1. SnCu (Cmcm): r²SCAN nearest neighbours (Cu–Cu) 2.49 Å, nearest neighbours (Cu–Sn) 2.66 Å
2. Li2MgBr4 (Cmmm): r²SCAN nearest neighbours (Mg–Br) 2.67 Å, nearest neighbours (Li–Br) 2.74 Å